## Hf2Ga intermetallic (space group I4/mcm)
r2SCAN+rVV10 results
unit-cell volume (Z = 4): 232.4 Å³

## Cu2CaO2 (copper calcium oxide) (space group I4_1/amd)
MACE-MPA-0 (machine-learned potential) results
unit-cell volume: 271.8 Å³
number of atoms in the cell: 20

## Al3InSb2As2 (space group Cmm2)
MACE-MPA-0 (machine-learned potential) results
unit cell volume: 445.7 Å³
number of atoms in the cell: 16

## Mg2Ir2Si (magnesium iridium silicide) (space group C2/c)
r²SCAN results
cell volume V (20 atoms): 343.2 Å³

## TaMnC (space group P-62m)
r²SCAN results
cell volume (Z = 3): 93.51 Å³
volume per atom: 10.39 Å³

## Pd4Ag2AlZn intermetallic (space group P4/mmm)
optB86b-vdW results
unit-cell volume (Z = 1): 120.1 Å³

## Cr4GaAlB4 (chromium gallium aluminum boride) (space group Cmmm)
MACE-MPA-0 (machine-learned potential) results
cell volume V (20 atoms): 190.9 Å³
volume per atom: 9.544 Å³

## Sr2Y2O4IBr (space group P4mm)
PBEsol results
unit cell volume: 423.9 Å³
number of formula units Z: 2